DFT results

According to r2SCAN+rVV10, CdSb<sub>2</sub>O<sub>6</sub> (P-31m, no. 162) has a volumetric mass density of 6.57 g/cc, an energy above the convex hull of competing phases of 6 meV atom⁻¹ and an atomization energy per atom of 4.27 eV atom⁻¹.
According to r2SCAN meta-GGA, CdMgCa<sub>4</sub>Sb<sub>4</sub> (Cm, no. 8) has a formation energy of -1.02 eV atom⁻¹.
At the r2SCAN+rVV10 level, VLaOSe<sub>2</sub> (C2/m, no. 12) shows a volumetric mass density of 6.31 g/cc, an energy above the convex hull of competing phases of -1 meV atom⁻¹ and an atomization energy per atom of 5.74 eV atom⁻¹.
According to PBE0@PBE, substitutional selenium on the sulfur site (Se<sub>S</sub>) (site 1 of 4) in Mo<sub>3</sub>WS<sub>8</sub> (Pmm2, no. 25) (on 1 of 16 sublattice sites) has a computed widest gap in the density of states around E<sub>F</sub> of 1.948 eV and a computed electronic gap between occupied and empty levels of 1.948 eV.
According to GGA-PBEsol, Al<sub>4</sub>Sr (I4/mmm, no. 139) has an unscreened plasma energy averaged over polarisation directions of 4.405 eV, an in-plane Drude plasma frequency of 5.036 eV, a c-axis Drude plasma frequency of 2.738 eV, a directionally averaged resistivity–mean free path product of 20.36 10⁻¹⁶ Ω m², an in-plane ρλ product of 16.16 10⁻¹⁶ Ω m² and a c-axis resistivity–mean free path product of 42.42 10⁻¹⁶ Ω m².
At the HSE06+D3 level, TlSbO2 (C2/c) shows a formation energy of -1.05 eV atom⁻¹.
According to GGA-PBEsol, rock-salt ScSb has a B<sub>0</sub> of 72 GPa. Experimentally, it has a bulk modulus of 58 GPa.
According to r2SCAN meta-GGA, Rh<sub>4</sub>YB (P6/mmm, no. 191) has a volume per atom of 15.0 Å³ per atom.
At the DFT-LDA level, C substituting for N (site 6 of 8) in GeSi5N8 (Pm) (1 in 16) shows a total spin magnetic moment of the cell of 1 Bohr magnetons and a largest single-site spin moment (m<sub>max</sub>) of 0.699 Bohr magnetons.
At the GGA-PBEsol level, β-HGaO<sub>2</sub> shows a total (electronic + ionic) dielectric constant of 14.2.
According to r2SCAN meta-GGA, PdF2 (R-3m) has a volumetric mass density of 6.39 g/cc, an energy above the convex hull of competing phases of 235 meV atom⁻¹, an atomization energy per atom of 3.13 eV atom⁻¹ and an electronic density of states at the Fermi level N(E<sub>F</sub>) of 0.53 per eV per atom. Experimentally, PdF2 (phase not stated) has a cohesive energy of 3.46 eV per atom (heats of formation). Experimentally, PdF2 (tetragonal, P42/mnm) has a density of 5.8 g/cm³.
According to PET-OMat-S (machine-learned potential), VW<sub>2</sub>N<sub>3</sub> (P-6m2, no. 187) has a volume per atom of 9.8 Å³ per atom.
At the r2SCAN+U level, TcNiCa<sub>2</sub>O<sub>6</sub> (P2<sub>1</sub>/c, no. 14) shows a volumetric mass density of 4.89 g/cc, an energy above the convex hull of competing phases of 0 meV atom⁻¹ and an electronic density of states at the Fermi level N(E<sub>F</sub>) of 0.17 per eV per atom.
According to rev-vdW-DF2, a sheet of MoTe<sub>2</sub> (bilayer, 0° twist, Te atop Te) has an EA of 4.01 eV.
According to r2SCAN+rVV10, SnGeTeI<sub>2</sub> (P3m1, no. 156) has a lowest Γ-point optical vibrational wavenumber of 19 cm-1, a highest zone-centre vibrational frequency including the LO shift of 166 cm-1 and a mean polar phonon frequency of 19 cm-1.
According to PBEsol+DMFT at 600 K with a fixed double counting, paramagnetic, CoMnSmSi<sub>2</sub> (I-4m2, no. 119) (double counting: fixed, kelvin: 600) (remark: 4f levels left out; 4f moments left out) has a DMFT spectral gap in the paramagnetic state of 0.0 eV, a long-lived local magnetic moment (DMFT) of 2.3 Bohr magnetons and an equal-time local moment from DMFT of 2.82 Bohr magnetons.